DFT results

Compound & Space group & System & Functional & Remark & Doped-site bond distance d_avg, averaged over the 2 nearest neighbours [Å] \\
\hline
Zr2VAuN & P4/mmm & Cr substituting for V, 12.5% Cr & DFT (r2SCAN) & doubtful: the cells may be in different spin or electronic states, so their differences needn't come from the stated change & 1.992 \\